First-principles data

rocksalt aluminum nitride by r2SCAN -> r2SCAN heat capacity per unit volume at 298 K in the harmonic approximation 3.17 MJ/(m³·K)